{"compound": "Ti3Te", "space_group": "Pm-3n", "method": "PBEsol", "unit cell volume (Z = 2) [Å³]": 134.8, "volume per atom [Å³]": 16.85}